First-principles data

CaYPdPt in F-43m / r²SCAN / nearest-neighbour Ca–Pt distance 3.01 Å / nearest-neighbour Y–Pd distance 3.01 Å
C13H18O6 in C2 / r2SCAN+rVV10 / nearest-neighbour C–H distance 1.08 Å / nearest-neighbour C–O distance 1.21 Å / smallest carbon–carbon separation d_min 1.34 Å
Li1 Na1 O7 Ti3 in Fmmm / r²SCAN / nearest-neighbour Ti–O distance 1.84 Å / nearest-neighbour Li–O distance 2.00 Å / nearest-neighbour Na–O distance 2.29 Å
Mo2 V4 W5 in C2/m / r²SCAN / smallest vanadium–vanadium separation d_min 2.61 Å / nearest-neighbour V–W distance 2.66 Å / nearest-neighbour W–Mo distance 2.67 Å
Al1 K3 Se3 in P2_1/c / r2SCAN+rVV10 / nearest-neighbour Al–Se distance 2.35 Å / nearest-neighbour K–Se distance 3.21 Å
Li1 S1 Se1 Y1 in R3m / r²SCAN / nearest-neighbour Y–S distance 2.74 Å / nearest-neighbour Li–Se distance 2.78 Å
B1 Ca2 Ir1 in R3m / r2SCAN+rVV10 / nearest-neighbour Ir–B distance 2.11 Å / nearest-neighbour Ca–B distance 2.99 Å / nearest-neighbour Ca–Ir distance 2.99 Å
Ag1 Ba2 S5 Zr1 in Cmc2_1 / r2SCAN+rVV10 / nearest-neighbour Ag–S distance 2.38 Å / nearest-neighbour Zr–S distance 2.48 Å / nearest-neighbour Ba–S distance 3.05 Å